Computed values

- calcite-type zinc carbonate, hydrogen interstitial: HSE06 (-/+) charge transition level above the VBM 3.30 eV, (-/+) charge transition level below the CBM 2.52 eV
- zinc telluride (space group #186), zinc vacancy, 2b site (1/3, 2/3, 0.12): HSE06 (2-/-) charge transition level above the VBM 0.64 eV, (2-/-) charge transition level below the CBM 1.69 eV
- a-SiN (atomic ratio Si:N = 42.9:57.1), silver-for-silicon substitution, site-to-site average: HSE06 (remark: this method failed its lab check in oxides; a learned potential made the glass) (-/0) charge transition level above the VBM 0.94 eV, (-/0) charge transition level below the CBM 3.27 eV, (2-/-) charge transition level above the VBM 1.54 eV, (2-/-) charge transition level below the CBM 2.67 eV, (3-/2-) charge transition level above the VBM 2.46 eV, (3-/2-) charge transition level below the CBM 1.75 eV
- CsTa3O6(SeO3)2 (space group P-3m1), Ba incorporated on the Cs sublattice (Ba(Cs)): r2SCAN with HSE06 band edges (remark: further charges may be stable) (0/+) charge transition level above the VBM 4.13 eV, (0/+) charge transition level below the CBM 0.01 eV